{"compound": "tetragonal ordered Sn0.5Si0.5Se2", "space_group": "P-42c", "system": "conduction-band electrons", "method": "HSE06 + SOC", "absolute Seebeck coefficient S(T = 900 K) at doping level N = 1e+18 cm⁻³ [μV K⁻¹]": -474, "absolute Seebeck coefficient S(T = 900 K) at doping level N = 1e+19 cm⁻³ [μV K⁻¹]": -285, "absolute Seebeck coefficient S(T = 900 K) at doping level N = 1e+20 cm⁻³ [μV K⁻¹]": -131}
{"compound": "orthorhombic lead zirconate (PbZrO3)", "space_group": "Amm2", "system": "p-type carriers", "method": "HSE06 + SOC", "absolute Seebeck coefficient S(T = 900 K) at doping level N = 1e+18 cm⁻³ [μV K⁻¹]": 620, "absolute Seebeck coefficient S(T = 900 K) at doping level N = 1e+19 cm⁻³ [μV K⁻¹]": 424, "absolute Seebeck coefficient S(T = 900 K) at doping level N = 1e+20 cm⁻³ [μV K⁻¹]": 243, "absolute Seebeck coefficient S(T = 900 K) at doping level N = 1e+21 cm⁻³ [μV K⁻¹]": 136}
{"compound": "monoclinic InGaTe3", "space_group": "Cc", "system": "conduction-band electrons", "method": "HSE06 + SOC", "absolute Seebeck coefficient S(T = 900 K) at doping level N = 1e+18 cm⁻³ [μV K⁻¹]": -649, "absolute Seebeck coefficient S(T = 900 K) at doping level N = 1e+19 cm⁻³ [μV K⁻¹]": -454, "absolute Seebeck coefficient S(T = 900 K) at doping level N = 1e+20 cm⁻³ [μV K⁻¹]": -262, "absolute Seebeck coefficient S(T = 900 K) at doping level N = 1e+21 cm⁻³ [μV K⁻¹]": -109}
{"compound": "monoclinic bismuth disulfide (BiS2)", "space_group": "C2/m", "system": "p-type carriers", "method": "r²SCAN + SOC", "remark": "The undoped crystal's own electrons and holes change the coefficient by 10 μV/K or more up to 10¹⁸ per cm³ at 900 K, and the second set's often at heavier doping and lower temperature too. Those values hang on the gap, and on giving electrons and holes the same relaxation time. r2SCAN usually makes a gap too narrow. HSE06 gives these bands a gap of 1.23 eV", "absolute Seebeck coefficient S(T = 900 K) at doping level N = 1e+18 cm⁻³ [μV K⁻¹]": 512, "absolute Seebeck coefficient S(T = 900 K) at doping level N = 1e+19 cm⁻³ [μV K⁻¹]": 508, "absolute Seebeck coefficient S(T = 900 K) at doping level N = 1e+20 cm⁻³ [μV K⁻¹]": 315, "absolute Seebeck coefficient S(T = 900 K) at doping level N = 1e+21 cm⁻³ [μV K⁻¹]": 135}
{"compound": "tetragonal tritin tetroxide (Sn3O4)", "space_group": "P42/mbc", "system": "p-type carriers", "method": "HSE06 + SOC", "absolute Seebeck coefficient S(T = 900 K) at doping level N = 1e+18 cm⁻³ [μV K⁻¹]": 752, "absolute Seebeck coefficient S(T = 900 K) at doping level N = 1e+19 cm⁻³ [μV K⁻¹]": 554, "absolute Seebeck coefficient S(T = 900 K) at doping level N = 1e+20 cm⁻³ [μV K⁻¹]": 356, "absolute Seebeck coefficient S(T = 900 K) at doping level N = 1e+21 cm⁻³ [μV K⁻¹]": 160}
{"compound": "Suzuki-type Li6MgBr8", "space_group": "Fm-3m", "system": "p-type carriers", "method": "HSE06 + SOC", "absolute Seebeck coefficient S(T = 900 K) at doping level N = 1e+18 cm⁻³ [μV K⁻¹]": 787, "absolute Seebeck coefficient S(T = 900 K) at doping level N = 1e+19 cm⁻³ [μV K⁻¹]": 588, "absolute Seebeck coefficient S(T = 900 K) at doping level N = 1e+20 cm⁻³ [μV K⁻¹]": 391, "absolute Seebeck coefficient S(T = 900 K) at doping level N = 1e+21 cm⁻³ [μV K⁻¹]": 199}
{"compound": "triclinic RbC2N7O6", "space_group": "P-1", "system": "conduction-band electrons", "method": "HSE06 + SOC", "remark": "The electrons are so heavy that they may hop rather than move in bands, which the calculation assumes", "absolute Seebeck coefficient S(T = 900 K) at doping level N = 1e+18 cm⁻³ [μV K⁻¹]": -799, "absolute Seebeck coefficient S(T = 900 K) at doping level N = 1e+19 cm⁻³ [μV K⁻¹]": -600, "absolute Seebeck coefficient S(T = 900 K) at doping level N = 1e+20 cm⁻³ [μV K⁻¹]": -402, "absolute Seebeck coefficient S(T = 900 K) at doping level N = 1e+21 cm⁻³ [μV K⁻¹]": -204}
{"compound": "calcium ferrite-type MgAl2O4", "space_group": "Pnma", "system": "holes", "method": "HSE06 + SOC", "absolute Seebeck coefficient S(T = 900 K) at doping level N = 1e+18 cm⁻³ [μV K⁻¹]": 850, "absolute Seebeck coefficient S(T = 900 K) at doping level N = 1e+19 cm⁻³ [μV K⁻¹]": 651, "absolute Seebeck coefficient S(T = 900 K) at doping level N = 1e+20 cm⁻³ [μV K⁻¹]": 453, "absolute Seebeck coefficient S(T = 900 K) at doping level N = 1e+21 cm⁻³ [μV K⁻¹]": 255}
{"compound": "weberite (Na2MgAlF7)", "system": "p-type carriers", "method": "r²SCAN + SOC", "remark": "The holes are so heavy that they may hop rather than move in bands, which the calculation assumes", "absolute Seebeck coefficient S(T = 900 K) at doping level N = 1e+18 cm⁻³ [μV K⁻¹]": 892, "absolute Seebeck coefficient S(T = 900 K) at doping level N = 1e+19 cm⁻³ [μV K⁻¹]": 694, "absolute Seebeck coefficient S(T = 900 K) at doping level N = 1e+20 cm⁻³ [μV K⁻¹]": 496, "absolute Seebeck coefficient S(T = 900 K) at doping level N = 1e+21 cm⁻³ [μV K⁻¹]": 298}
{"compound": "YGeF7", "space_group": "P21", "system": "electrons", "method": "r²SCAN + SOC", "absolute Seebeck coefficient S(T = 900 K) at doping level N = 1e+18 cm⁻³ [μV K⁻¹]": -611, "absolute Seebeck coefficient S(T = 900 K) at doping level N = 1e+19 cm⁻³ [μV K⁻¹]": -413, "absolute Seebeck coefficient S(T = 900 K) at doping level N = 1e+20 cm⁻³ [μV K⁻¹]": -222, "absolute Seebeck coefficient S(T = 900 K) at doping level N = 1e+21 cm⁻³ [μV K⁻¹]": -65}
{"compound": "monoclinic C2H10Ce2F10N2", "space_group": "C2/c", "system": "p-type carriers", "method": "r²SCAN + SOC", "remark": "The holes are so heavy that they may hop rather than move in bands, which the calculation assumes", "absolute Seebeck coefficient S(T = 900 K) at doping level N = 1e+18 cm⁻³ [μV K⁻¹]": 884, "absolute Seebeck coefficient S(T = 900 K) at doping level N = 1e+19 cm⁻³ [μV K⁻¹]": 686, "absolute Seebeck coefficient S(T = 900 K) at doping level N = 1e+20 cm⁻³ [μV K⁻¹]": 487, "absolute Seebeck coefficient S(T = 900 K) at doping level N = 1e+21 cm⁻³ [μV K⁻¹]": 290}
{"compound": "hexagonal K6MgO4", "space_group": "P63mc", "system": "p-type carriers", "method": "r²SCAN + SOC", "absolute Seebeck coefficient S(T = 900 K) at doping level N = 1e+18 cm⁻³ [μV K⁻¹]": 804, "absolute Seebeck coefficient S(T = 900 K) at doping level N = 1e+19 cm⁻³ [μV K⁻¹]": 606, "absolute Seebeck coefficient S(T = 900 K) at doping level N = 1e+20 cm⁻³ [μV K⁻¹]": 408, "absolute Seebeck coefficient S(T = 900 K) at doping level N = 1e+21 cm⁻³ [μV K⁻¹]": 214}
{"compound": "tetragonal ordered Zr0.5Ti0.5O2", "space_group": "I41/a", "system": "p-type carriers", "method": "HSE06 + SOC", "absolute Seebeck coefficient S(T = 900 K) at doping level N = 1e+18 cm⁻³ [μV K⁻¹]": 836, "absolute Seebeck coefficient S(T = 900 K) at doping level N = 1e+19 cm⁻³ [μV K⁻¹]": 638, "absolute Seebeck coefficient S(T = 900 K) at doping level N = 1e+20 cm⁻³ [μV K⁻¹]": 440, "absolute Seebeck coefficient S(T = 900 K) at doping level N = 1e+21 cm⁻³ [μV K⁻¹]": 248}
{"compound": "monoclinic potassium tungstate (K2WO4)", "space_group": "C2/m", "system": "conduction-band electrons", "method": "r²SCAN + SOC", "absolute Seebeck coefficient S(T = 900 K) at doping level N = 1e+18 cm⁻³ [μV K⁻¹]": -625, "absolute Seebeck coefficient S(T = 900 K) at doping level N = 1e+19 cm⁻³ [μV K⁻¹]": -428, "absolute Seebeck coefficient S(T = 900 K) at doping level N = 1e+20 cm⁻³ [μV K⁻¹]": -242, "absolute Seebeck coefficient S(T = 900 K) at doping level N = 1e+21 cm⁻³ [μV K⁻¹]": -106}
{"compound": "hexagonal LiPrGe", "space_group": "P-62m", "system": "p-type carriers", "method": "r²SCAN + SOC", "remark": "The undoped crystal's own electrons and holes change the coefficient by 10 μV/K or more up to 10²⁰ per cm³ at 300 K, up to 10²⁰ at 600 K and up to 10²¹ at 900 K, and the second set's often at heavier doping and lower temperature too. Those values, of which some even have their sign reversed, hang on the overlap, and on giving electrons and holes the same relaxation time. r2SCAN can close a real gap. In the DFT code and without spin-orbit coupling, HSE06 gives these bands no gap", "absolute Seebeck coefficient S(T = 900 K) at doping level N = 1e+18 cm⁻³ [μV K⁻¹]": -28, "absolute Seebeck coefficient S(T = 900 K) at doping level N = 1e+19 cm⁻³ [μV K⁻¹]": -24, "absolute Seebeck coefficient S(T = 900 K) at doping level N = 1e+20 cm⁻³ [μV K⁻¹]": 19, "absolute Seebeck coefficient S(T = 900 K) at doping level N = 1e+21 cm⁻³ [μV K⁻¹]": 122}
{"compound": "cubic Cs2LiY(BH4)6", "space_group": "Fm-3", "system": "p-type carriers", "method": "r²SCAN + SOC", "absolute Seebeck coefficient S(T = 900 K) at doping level N = 1e+18 cm⁻³ [μV K⁻¹]": 824, "absolute Seebeck coefficient S(T = 900 K) at doping level N = 1e+19 cm⁻³ [μV K⁻¹]": 626, "absolute Seebeck coefficient S(T = 900 K) at doping level N = 1e+20 cm⁻³ [μV K⁻¹]": 428, "absolute Seebeck coefficient S(T = 900 K) at doping level N = 1e+21 cm⁻³ [μV K⁻¹]": 235}
{"compound": "α-RhBi2", "system": "conduction-band electrons", "method": "r²SCAN + SOC", "remark": "The undoped crystal's own electrons and holes change the coefficient by 10 μV/K or more up to 10²⁰ per cm³ at 300 K, up to 10²⁰ at 600 K and up to 10²¹ at 900 K, and the second set's often at heavier doping and lower temperature too. Those values, of which some even have their sign reversed, hang on the overlap, and on giving electrons and holes the same relaxation time. HSE06 gives these bands no gap", "absolute Seebeck coefficient S(T = 900 K) at doping level N = 1e+18 cm⁻³ [μV K⁻¹]": -13, "absolute Seebeck coefficient S(T = 900 K) at doping level N = 1e+19 cm⁻³ [μV K⁻¹]": -14, "absolute Seebeck coefficient S(T = 900 K) at doping level N = 1e+20 cm⁻³ [μV K⁻¹]": -26, "absolute Seebeck coefficient S(T = 900 K) at doping level N = 1e+21 cm⁻³ [μV K⁻¹]": -84}
{"compound": "monoclinic ordered CuBSe0.5S1.5", "space_group": "C2", "system": "p-type carriers", "method": "HSE06 + SOC", "absolute Seebeck coefficient S(T = 900 K) at doping level N = 1e+18 cm⁻³ [μV K⁻¹]": 693, "absolute Seebeck coefficient S(T = 900 K) at doping level N = 1e+19 cm⁻³ [μV K⁻¹]": 495, "absolute Seebeck coefficient S(T = 900 K) at doping level N = 1e+20 cm⁻³ [μV K⁻¹]": 307, "absolute Seebeck coefficient S(T = 900 K) at doping level N = 1e+21 cm⁻³ [μV K⁻¹]": 157}
{"compound": "rhombohedral Bi2Sn3Se6", "space_group": "R-3m", "system": "p-type carriers", "method": "r²SCAN + SOC", "remark": "The undoped crystal's own electrons and holes change the coefficient by 10 μV/K or more up to 10¹⁹ per cm³ at 300 K, up to 10²⁰ at 600 K and up to 10²⁰ at 900 K, and the second set's often at heavier doping and lower temperature too. Those values hang on the overlap, and on giving electrons and holes the same relaxation time. r2SCAN can close a real gap. HSE06 gives these bands a gap of 0.06 eV", "absolute Seebeck coefficient S(T = 900 K) at doping level N = 1e+18 cm⁻³ [μV K⁻¹]": 85, "absolute Seebeck coefficient S(T = 900 K) at doping level N = 1e+19 cm⁻³ [μV K⁻¹]": 90, "absolute Seebeck coefficient S(T = 900 K) at doping level N = 1e+20 cm⁻³ [μV K⁻¹]": 125, "absolute Seebeck coefficient S(T = 900 K) at doping level N = 1e+21 cm⁻³ [μV K⁻¹]": 90}
{"compound": "HgBeSe2", "space_group": "I-42d", "system": "holes", "method": "HSE06 + SOC", "absolute Seebeck coefficient S(T = 900 K) at doping level N = 1e+18 cm⁻³ [μV K⁻¹]": 675, "absolute Seebeck coefficient S(T = 900 K) at doping level N = 1e+19 cm⁻³ [μV K⁻¹]": 477, "absolute Seebeck coefficient S(T = 900 K) at doping level N = 1e+20 cm⁻³ [μV K⁻¹]": 286, "absolute Seebeck coefficient S(T = 900 K) at doping level N = 1e+21 cm⁻³ [μV K⁻¹]": 127}
{"compound": "B1 calcium telluride", "system": "conduction-band electrons", "method": "r²SCAN + SOC", "absolute Seebeck coefficient S(T = 900 K) at doping level N = 1e+18 cm⁻³ [μV K⁻¹]": -631, "absolute Seebeck coefficient S(T = 900 K) at doping level N = 1e+19 cm⁻³ [μV K⁻¹]": -433, "absolute Seebeck coefficient S(T = 900 K) at doping level N = 1e+20 cm⁻³ [μV K⁻¹]": -241, "absolute Seebeck coefficient S(T = 900 K) at doping level N = 1e+21 cm⁻³ [μV K⁻¹]": -86}
{"compound": "monoclinic Ba5Si8O21", "space_group": "C2/c", "system": "conduction-band electrons", "method": "DFT-HSE06", "absolute Seebeck coefficient S(T = 900 K) at doping level N = 1e+18 cm⁻³ [μV K⁻¹]": -531, "absolute Seebeck coefficient S(T = 900 K) at doping level N = 1e+19 cm⁻³ [μV K⁻¹]": -334, "absolute Seebeck coefficient S(T = 900 K) at doping level N = 1e+20 cm⁻³ [μV K⁻¹]": -148}
{"compound": "hexagonal gallium selenide (GaSe)", "space_group": "P-6m2", "system": "conduction-band electrons", "method": "r²SCAN + SOC", "absolute Seebeck coefficient S(T = 900 K) at doping level N = 1e+18 cm⁻³ [μV K⁻¹]": -683, "absolute Seebeck coefficient S(T = 900 K) at doping level N = 1e+19 cm⁻³ [μV K⁻¹]": -485, "absolute Seebeck coefficient S(T = 900 K) at doping level N = 1e+20 cm⁻³ [μV K⁻¹]": -292, "absolute Seebeck coefficient S(T = 900 K) at doping level N = 1e+21 cm⁻³ [μV K⁻¹]": -124}
{"compound": "BiSbTe", "space_group": "Pnma", "system": "holes", "method": "r²SCAN + SOC", "remark": "The undoped crystal's own electrons and holes change the coefficient by 10 μV/K or more up to 10²⁰ per cm³ at 300 K, up to 10²⁰ at 600 K and up to 10²¹ at 900 K, and the second set's often at heavier doping and lower temperature too. Those values, of which some even have their sign reversed, hang on the overlap, and on giving electrons and holes the same relaxation time. r2SCAN can close a real gap. HSE06 gives these bands no gap", "absolute Seebeck coefficient S(T = 900 K) at doping level N = 1e+18 cm⁻³ [μV K⁻¹]": -40, "absolute Seebeck coefficient S(T = 900 K) at doping level N = 1e+19 cm⁻³ [μV K⁻¹]": -38, "absolute Seebeck coefficient S(T = 900 K) at doping level N = 1e+20 cm⁻³ [μV K⁻¹]": -14, "absolute Seebeck coefficient S(T = 900 K) at doping level N = 1e+21 cm⁻³ [μV K⁻¹]": 57}
{"compound": "orthorhombic CaLu2O4", "space_group": "Pnma", "system": "p-type carriers", "method": "r²SCAN + SOC", "absolute Seebeck coefficient S(T = 900 K) at doping level N = 1e+18 cm⁻³ [μV K⁻¹]": 811, "absolute Seebeck coefficient S(T = 900 K) at doping level N = 1e+19 cm⁻³ [μV K⁻¹]": 613, "absolute Seebeck coefficient S(T = 900 K) at doping level N = 1e+20 cm⁻³ [μV K⁻¹]": 416, "absolute Seebeck coefficient S(T = 900 K) at doping level N = 1e+21 cm⁻³ [μV K⁻¹]": 225}
{"compound": "tetragonal copper selenophosphate (Cu3PSe4)", "space_group": "I-42m", "system": "p-type carriers", "method": "r²SCAN + SOC", "remark": "The undoped crystal's own electrons and holes change the coefficient by 10 μV/K or more up to 10¹⁸ per cm³ at 300 K, up to 10¹⁹ at 600 K and up to 10²⁰ at 900 K, and the second set's often at heavier doping and lower temperature too. Those values, of which some even have their sign reversed, hang on the gap, and on giving electrons and holes the same relaxation time. r2SCAN usually makes a gap too narrow. HSE06 gives these bands a gap of 0.89 eV", "absolute Seebeck coefficient S(T = 900 K) at doping level N = 1e+18 cm⁻³ [μV K⁻¹]": 2, "absolute Seebeck coefficient S(T = 900 K) at doping level N = 1e+19 cm⁻³ [μV K⁻¹]": 41, "absolute Seebeck coefficient S(T = 900 K) at doping level N = 1e+20 cm⁻³ [μV K⁻¹]": 251, "absolute Seebeck coefficient S(T = 900 K) at doping level N = 1e+21 cm⁻³ [μV K⁻¹]": 168}
{"compound": "hexagonal SrIn2", "space_group": "P63/mmc", "system": "conduction-band electrons", "method": "r²SCAN + SOC", "remark": "The undoped crystal's own electrons and holes change the coefficient by 10 μV/K or more up to 10²⁰ per cm³ at 300 K, up to 10²¹ at 600 K and up to 10²¹ at 900 K, and the second set's often at heavier doping and lower temperature too. Those values hang on the overlap, and on giving electrons and holes the same relaxation time. r2SCAN can close a real gap. HSE06 gives these bands no gap", "absolute Seebeck coefficient S(T = 900 K) at doping level N = 1e+18 cm⁻³ [μV K⁻¹]": -58, "absolute Seebeck coefficient S(T = 900 K) at doping level N = 1e+19 cm⁻³ [μV K⁻¹]": -59, "absolute Seebeck coefficient S(T = 900 K) at doping level N = 1e+20 cm⁻³ [μV K⁻¹]": -67, "absolute Seebeck coefficient S(T = 900 K) at doping level N = 1e+21 cm⁻³ [μV K⁻¹]": -78}
{"compound": "monoclinic Ag2CdSiSe3S", "space_group": "Cm", "system": "conduction-band electrons", "method": "HSE06 + SOC", "absolute Seebeck coefficient S(T = 900 K) at doping level N = 1e+18 cm⁻³ [μV K⁻¹]": -412, "absolute Seebeck coefficient S(T = 900 K) at doping level N = 1e+19 cm⁻³ [μV K⁻¹]": -222, "absolute Seebeck coefficient S(T = 900 K) at doping level N = 1e+20 cm⁻³ [μV K⁻¹]": -80}
{"compound": "monoclinic Ba2Zr3O8", "space_group": "C2/m", "system": "conduction-band electrons", "method": "r²SCAN + SOC", "absolute Seebeck coefficient S(T = 900 K) at doping level N = 1e+18 cm⁻³ [μV K⁻¹]": -749, "absolute Seebeck coefficient S(T = 900 K) at doping level N = 1e+19 cm⁻³ [μV K⁻¹]": -550, "absolute Seebeck coefficient S(T = 900 K) at doping level N = 1e+20 cm⁻³ [μV K⁻¹]": -354, "absolute Seebeck coefficient S(T = 900 K) at doping level N = 1e+21 cm⁻³ [μV K⁻¹]": -175}
{"compound": "triclinic Y4Hf3O12", "space_group": "P-1", "system": "p-type carriers", "method": "HSE06 + SOC", "remark": "The holes are so heavy that they may hop rather than move in bands, which the calculation assumes", "absolute Seebeck coefficient S(T = 900 K) at doping level N = 1e+18 cm⁻³ [μV K⁻¹]": 850, "absolute Seebeck coefficient S(T = 900 K) at doping level N = 1e+19 cm⁻³ [μV K⁻¹]": 652, "absolute Seebeck coefficient S(T = 900 K) at doping level N = 1e+20 cm⁻³ [μV K⁻¹]": 454, "absolute Seebeck coefficient S(T = 900 K) at doping level N = 1e+21 cm⁻³ [μV K⁻¹]": 256}
{"compound": "orthorhombic stannous sulfate (SnSO4)", "space_group": "Pnma", "system": "conduction-band electrons", "method": "HSE06 + SOC", "absolute Seebeck coefficient S(T = 900 K) at doping level N = 1e+18 cm⁻³ [μV K⁻¹]": -708, "absolute Seebeck coefficient S(T = 900 K) at doping level N = 1e+19 cm⁻³ [μV K⁻¹]": -510, "absolute Seebeck coefficient S(T = 900 K) at doping level N = 1e+20 cm⁻³ [μV K⁻¹]": -315, "absolute Seebeck coefficient S(T = 900 K) at doping level N = 1e+21 cm⁻³ [μV K⁻¹]": -138}
{"compound": "monoclinic Ag2HgGeTe2S2", "space_group": "C2", "system": "conduction-band electrons", "method": "r²SCAN + SOC", "remark": "The undoped crystal's own electrons and holes change the coefficient by 10 μV/K or more up to 10¹⁸ per cm³ at 600 K and up to 10¹⁹ at 900 K, and the second set's often at heavier doping and lower temperature too. Those values hang on the gap, and on giving electrons and holes the same relaxation time. r2SCAN usually makes a gap too narrow. HSE06 gives these bands a gap of 0.75 eV", "absolute Seebeck coefficient S(T = 900 K) at doping level N = 1e+18 cm⁻³ [μV K⁻¹]": -170, "absolute Seebeck coefficient S(T = 900 K) at doping level N = 1e+19 cm⁻³ [μV K⁻¹]": -200, "absolute Seebeck coefficient S(T = 900 K) at doping level N = 1e+20 cm⁻³ [μV K⁻¹]": -141}